Calculated properties

BaPuTi2O6 (space group P4/mmm) by r2SCAN+U -> 450 nm reflectance 14 %, 550 nm reflectance 13 %, 633 nm reflectance 11 %, 650 nm reflectance 10 %
Ga1 N2 Sr6 (space group C2/m) by r2SCAN+rVV10 -> elastic constant C46 2.6 GPa
Mn1 S3 Sr2 (space group Pnma) by r2SCAN meta-GGA -> mean atoms-in-molecules (AIM) basin volume for Sr 18.9 Å³, mean atoms-in-molecules (AIM) basin volume for Mn 13.1 Å³, mean atoms-in-molecules (AIM) basin volume for S 31.2 Å³
La2Ni3GaGe4 (space group P-4m2) by r2SCAN meta-GGA -> germanium 4p occupation number per atom 2.9, normalized first moment of the occupied Ge 4p projected density of states about EF -3.32 eV
Ba1 C4 Fe3 O12 (space group R3) by r2SCAN+U -> conduction-band density-of-states effective mass 8.7 m₀, CB effective density of states at 300 K 6.4e+20 per cm³, splitting between the lowest CB and the next like-spin CB 0.02 eV, valence-band density-of-states effective mass 24 m₀, effective valence band density of states (300 K) 2.9e+21 per cm³, spacing between the uppermost valence band and the next one of like spin 0.01 eV
La2 Ni2 Zn1 (space group Immm) by r2SCAN meta-GGA -> highest phonon frequency ω_max 179 cm^-1, centroid of the phonon DOS 103 cm^-1, equivalent Debye temperature for the first phonon frequency moment 197 K, width of the widest forbidden frequency range between phonon bands 17 cm^-1, zero-point vibrational energy 19.1 meV/atom, specific heat at constant volume at 298 K 0.265 J/(g K)
Tl2FeSe2 (space group Ibam), on the lattice of K2FeSe2 by HSE06 hybrid DFT -> max. atomic spin moment ms 3.542 Bohr magnetons
Cu3PSe4 (space group I-42m), holes by r2SCAN with spin–orbit coupling (remark: The undoped crystal's own electrons and holes change the coefficient by 10 μV/K or more up to 10¹⁸ per cm³ at 300 K, up to 10¹⁹ at 600 K and up to 10²⁰ at 900 K, and the second set's often at heavier doping and lower temperature too. Those values, of which some even have their sign reversed, hang on the gap, and on giving electrons and holes the same relaxation time. r2SCAN usually makes a gap too narrow. HSE06 gives these bands a gap of 0.89 eV) -> Seebeck coefficient (1e+18 cm⁻³ doping, 300 K) 469 uV/K, Seebeck coefficient (1e+19 cm⁻³ doping, 300 K) 342 uV/K, Seebeck coefficient (1e+20 cm⁻³ doping, 300 K) 179 uV/K, Seebeck coefficient (1e+21 cm⁻³ doping, 300 K) 66 uV/K
Br1 F4 Fr5 (space group C2/m) by r2SCAN+rVV10 -> electric field gradient Vzz at Br -2.51 ×10²¹ V/m², ηQ(Br) 0.75, absolute value of eQV_zz/h at the bromine nucleus 18.7 MHz, highest Br NQR frequency 10.2 MHz
Ca1 Ni1 Pt2 (space group R3̄m) by r2SCAN with spin–orbit coupling -> m_orb(Pt) for M ∥ c 0.004 Bohr magnetons, Pt orbital moment for magnetization along the a axis 0.011 Bohr magnetons
Bi1 Mn4 Pd4 Sb3 (space group P4̄3m) by DFT (PBEsol) (remark: doubtful) -> electronic density of states near the Fermi level (within about 0.4 eV) 0.288 states/eV per atom
Co1 Ge1 S1(0 1 0) slab (space group P2₁/c), top layer GeS, then Co, from the bulk band edges by HSE06 hybrid DFT -> surface ionization potential (IP) 5.14 eV
K2 Li2 Se4 Ti1 (space group C222) by SCAN+rVV10 -> hole effective mass (harmonic mean over directions) 0.837 m₀
La3Ru2In3 (space group C2/m) by r2SCAN meta-GGA -> Re(ε) at 633 nm 0.61, imaginary part of the dielectric constant at a wavelength of 633 nm 21
Al1 La1 Li2 O4 (space group P3₁21) by HSE06 hybrid DFT -> computed lowest direct bandgap 5.57 eV, calculated density 4.46 g cm⁻³
Ce1 Co2 Cs2 O6 (space group R3̄m) by r2SCAN+U -> hull distance 94 meV/atom, calculated density 4.89 g cm⁻³
Ag4CuCl5 (space group R3m) by r2SCAN+rVV10 shifted to the HSE06 gap -> computed absorption onset relative to the band gap 0.04 eV, threshold energy for direct absorption of 10 per micrometer 4.35 eV, direct-transition absorption coefficient α(589 nm) 1.8 per μm, theoretical maximum power conversion efficiency of a 0.5 μm thick solar cell from direct absorption 23.5 %
Br6 Rb2 W1 (space group C2/m) by r2SCAN+U+rVV10 -> highest phonon frequency ω_max 235 cm^-1, frequency of the uppermost LO branch as q → 0 232 cm^-1, centroid of the phonon DOS 96 cm^-1, equivalent Debye temperature for the first phonon frequency moment 185 K, width of the widest forbidden frequency range between phonon bands 19 cm^-1, zero-point vibrational energy 17.9 meV/atom
suanite (Mg₂B₂O₅) by r2SCAN meta-GGA (remark: without LO-TO splitting) -> highest optical phonon frequency at Γ 1558 cm^-1
Bi1 F5 Zn1 (space group C2/c), hole transport by r2SCAN with spin–orbit coupling -> Seebeck coefficient (1e+18 cm⁻³ doping, 600 K) 746 uV/K, Seebeck coefficient (1e+19 cm⁻³ doping, 600 K) 548 uV/K, Seebeck coefficient (1e+20 cm⁻³ doping, 600 K) 350 uV/K, Seebeck coefficient (1e+21 cm⁻³ doping, 600 K) 154 uV/K
Br8 Li3 Os1 (space group C222) by r2SCAN+rVV10 -> hull distance 46 meV/atom, cohesive energy 3.04 eV per atom, calculated density 4.60 g cm⁻³, E_form (SOC) -0.929 eV per atom
GePb5C5Sn (space group Pmm2) by r2SCAN meta-GGA -> volume 20.2 Å³ per atom
Al4 As2 Cs1 Ir10 Zn4 (space group P4/mmm) by r2SCAN meta-GGA -> E_f -0.58 eV per atom
SrPdO3 (space group C2/m), +1% biaxial strain in the (010) plane by DFT-LDA -> total energy per atom referenced to zero strain 1.912 meV/atom, average in-plane stress (tensile positive) 2.340 GPa
KNaBa2(BO3)2 (space group C2/m) by r2SCAN shifted to the HSE06 gap -> long-wavelength refractive index 1.70, optical dielectric constant 2.88, refractive index at 589 nm 1.72, long-wavelength birefringence 0.037, birefringence at a wavelength of 589 nm 0.039, Abbe's number 56
Ba2 S8 Zr3 (space group C2/m) by r2SCAN+rVV10 -> average net Bader charge per Ba atom 1.53 e, average net Bader charge per Zr atom 2.22 e, average net Bader charge per S atom -1.22 e
Ga1 La1 O1 Sr2 (space group P4/mmm) by r2SCAN+rVV10 -> Im ε_inter at ħω = 0.5 eV 24, Im ε_inter at ħω = 0.75 eV 17, Im ε_inter at ħω = 1 eV 19, Im ε_inter at ħω = 1.25 eV 19, Im ε_inter at ħω = 1.5 eV 20, Im ε_inter at ħω = 2 eV 15
pyrite-type PdAs₂(100)/monoclinic ZrTe₃(001) by r2SCAN+rVV10 -> W_sep 0.53 J/m^2, minimum atom–atom distance between film and substrate 2.73 Å, contact potential difference Φ(PdAs₂) − Φ(ZrTe₃) 0.36 eV
Br4 K1 O1 Os1 (space group C2/m) by r2SCAN+rVV10 -> hull distance 4 meV/atom, cohesive energy 3.53 eV per atom, calculated density 5.35 g cm⁻³
P-4m2 CdZnTe2(001) [zincblende (100)] on F-43m GaSb(100), fit 2 by r2SCAN+rVV10 (remark: not checked against measurements) -> valence band offset (CdZnTe₂ relative to GaSb) -0.48 eV, conduction band offset (CdZnTe₂ relative to GaSb) 0.34 eV
B2 Ba1 Mn1 O6 (space group R3̄) by r2SCAN+U -> effective mass of conduction electrons within the a–b plane 2.4 m₀
ZrS2 (space group P63mc), holes by HSE06 with spin–orbit coupling -> Seebeck coefficient (1e+18 cm⁻³ doping, 600 K) 657 uV/K, Seebeck coefficient (1e+19 cm⁻³ doping, 600 K) 459 uV/K, Seebeck coefficient (1e+20 cm⁻³ doping, 600 K) 262 uV/K, Seebeck coefficient (1e+21 cm⁻³ doping, 600 K) 100 uV/K